* Sr2NiCuGa2 in Ibam: DFT-r2SCAN lightness in the CIE L*a*b* color space 78, a* value 0.00, yellowness (b*) 5, CIELAB chroma C* 5
* Y2NiGa in P4/mmm: DFT-PBEsol cell volume per atom 20 Å3/atom
* MgHg4STe4(100) surface in I-4m2, no. 119, 4.5 Å thick: DFT-r2SCAN surface ionization potential 5.4 eV
* Ba6Ir2Au in P-31m, no. 162: DFT-r2SCAN real part of the dielectric function at 633 nm -0.14, ε″(633 nm) 9.3
* Y2ZnTiO6 in P21/c, no. 14: DFT-r2SCAN bulk modulus under hydrostatic loading 184 GPa
* Y4GaTeS2 in P2/m, no. 10: DFT-r2SCAN second-order elastic constant C11 128 GPa, second-order elastic constant C12 45.9 GPa, second-order elastic constant C13 45.3 GPa, second-order elastic constant C22 119 GPa, second-order elastic constant C23 58.8 GPa, second-order elastic constant C33 120 GPa
* GdMg3 in Fm-3m: DFT-r2SCAN density of states at the Fermi level 0.36 per eV per atom
* Ge36Sb26Se38 glass: r2SCAN+rVV10 (remark: a learned potential made the glass) vibrational specific heat (harmonic, T = 100 K) 0.206 kJ/(kg K), vibrational specific heat (harmonic, T = 150 K) 0.242 kJ/(kg K), vibrational specific heat (harmonic, T = 200 K) 0.258 kJ/(kg K), vibrational specific heat (harmonic, T = 250 K) 0.267 kJ/(kg K), vibrational specific heat (harmonic, T = 300 K) 0.272 kJ/(kg K), vibrational specific heat (harmonic, T = 400 K) 0.277 kJ/(kg K)
* Ti3ZnO in Cmcm, no. 63, neutral Zn vacancy, Zn-rich: DFT-r2SCAN unrelaxed E_form 2.50 eV
* Sc6Rh7Al16 in Fm-3m: DFT-r2SCAN mean Sc Bader volume 13.0 Å³, mean Rh Bader volume 34.0 Å³, mean Al Bader volume 9.3 Å³
* Hf5Ru4Ni(101) surface in P4/mmm, no. 123, 12.5 Å thick: r2SCAN+rVV10 work function φ 3.8 eV
* NbVNi2 in P4/mmm: r2SCAN with spin–orbit coupling local orbital moment on V for spin quantisation along the c axis -0.012 Bohr magnetons, μ_orb of V (spins ∥ a) -0.003 Bohr magnetons
* amorphous Si62Y38 oxynitride with 37% N: r2SCAN+rVV10 (remark: a learned potential made the glass) material density 3.846 g/cm3, Young's modulus 118.070 GPa, mean coordination of the cations 4.941, average bond length d_avg 2.019 Å, formation energy -2.577 eV per atom
* Ca3B6O11(OH)2 in P-1, no. 2: DFT-r2SCAN hydrogen 1s occupation number per atom 0.4, DOS-weighted average of E − E_VBM over occupied H 1s states -6.51 eV, boron 2p occupation number per atom 1.1, DOS-weighted average of E − E_VBM over occupied B 2p states -5.19 eV, oxygen 2p occupation number per atom 5.0, DOS-weighted average of E − E_VBM over occupied O 2p states -2.99 eV
* fergusonite LuNbO4 in C2/c, Sb substituting for Lu, 1 in 4: DFT-r2SCAN calculated widest band gap in the vicinity of the Fermi level 2.561 eV, calculated energy of the lowest unoccupied state relative to the highest occupied state 2.561 eV
* RbNbO(SO4)2 in Pnma, no. 62: DFT-r2SCAN (remark: has imaginary modes) electronic part of the relative permittivity (εel) 2.70, index of refraction 1.64, n_max − n_min 0.154, reflectivity below the band gap 0.059, electronic polarisability 17.0 Å³ per formula unit, max. polar LO freq. 1366 cm^-1
* MgIn6WO12 in P-1, no. 2: r2SCAN+U frequency of the highest phonon mode 698 cm^-1, ⟨ωph⟩ 335 cm^-1, equivalent Debye temperature for the first phonon frequency moment 643 K, largest frequency gap in the phonon band structure 48 cm^-1, zero-point vibrational energy (ZPVE) 62.4 meV per atom, isochoric specific heat capacity (298 K) 0.360 kJ/(kg K)
* shandite-type Co3In2S2: DFT-r2SCAN total magnetic moment per atom 0.0 Bohr magnetons per atom
* ordered Mg0.5Zn0.5S in P-4m2, no. 115, neutral Zn vacancy, biaxially strained by +1.5% in the (001) plane, supercell of 32 atoms, pure-element chemical potentials: DFT-PBEsol formation enthalpy 4.7 eV
* tetragonal tungsten bronze Ba3Ta5O15(100) surface, terminated by O (out of TaO2) over TaO (out of TaO2) and Ba: DFT-r2SCAN direction-averaged surface stress (tensile positive) 0.3 N/m
* Al4B3P3As4 in R3m, no. 160, uniaxially strained by +1.5% along [0001], zero transverse strain: DFT-PBEsol (remark: doubtful: the gap is so narrow that the bands may be inverted) electron band mass 0.32 m0
* NiAu2(CN)8·8H2O in P-1, no. 2: r2SCAN+rVV10 onset of opposite-spin states below the top of the valence band 0.21 eV, opposite-spin conduction band edge above the CBM 0.12 eV
* NaPdUSe3 in Cmcm, no. 63: DFT-r2SCAN cell volume per atom 24 Å3/atom
* CdBe2Se3 in Fdd2, no. 43, Li dopant on a Cd site, growth conditions most conducive to defect formation: r2SCAN with HSE06 band edges (remark: further charges may be stable) defect formation enthalpy with the Fermi energy at midgap -0.55 eV
* PtHgF6 in R-3, no. 148: DFT-PBEsol E_form -1.4 eV per atom
* Ti2Pd3Au3 in R32, no. 155: DFT-r2SCAN imaginary part of the interband dielectric function at 0.5 eV 10, imaginary part of the interband dielectric function at 0.75 eV 2.4, imaginary part of the interband dielectric function at 1 eV 9.9, imaginary part of the interband dielectric function at 1.25 eV 29, imaginary part of the interband dielectric function at 1.5 eV 35, imaginary part of the interband dielectric function at 2 eV 18
* strontium hexafluorogermanate (SrGeF6) in R-3m, no. 166: DFT-r2SCAN electron effective mass in the ab plane 0.61 m0, effective mass of electrons along the crystallographic c axis 0.59 m0
* (HfO2)0.46(SiO2)0.391(Al2O3)0.149 glass: r2SCAN+rVV10 (remark: a learned potential made the glass) vibrational specific heat (harmonic, T = 100 K) 0.155 kJ/(kg K), vibrational specific heat (harmonic, T = 150 K) 0.239 kJ/(kg K), vibrational specific heat (harmonic, T = 200 K) 0.308 kJ/(kg K), vibrational specific heat (harmonic, T = 250 K) 0.364 kJ/(kg K), vibrational specific heat (harmonic, T = 300 K) 0.408 kJ/(kg K), vibrational specific heat (harmonic, T = 400 K) 0.470 kJ/(kg K)
* MnHf3Se6 in R-3: DFT-r2SCAN logarithmic derivative of the magnetic moment with respect to volume 0.41, bulk modulus under hydrostatic loading 53.2 GPa
* CsDyS2 in R-3m: r2SCAN+rVV10 avg. on-site spring constant k of Cs 38 N/m, avg. on-site spring constant k of Dy 133 N/m, avg. on-site spring constant k of S 95 N/m
* SnBi2Sb in R-3m, no. 166: r2SCAN+rVV10 B0 56 GPa
* Mg4Pt2In3 in C2/m: DFT-r2SCAN bare conduction-electron plasma energy Ep 5.04 eV, minimum unscreened ħω_p over polarizations 4.13 eV, position of the lowest plasmon resonance 12.71 eV, LSPR quality factor −ε′/ε″ (λ = 633 nm) 0.56, solar-weighted absorptance of an optically thick sample 32 %, daylight transmittance of a 10 nm film 23 %